Calculated properties

ordered SnSe0.25S0.75 in No. 2
functional: HSE06, on the structure from r2SCAN+rVV10
ε∞ (HSE06): 12.60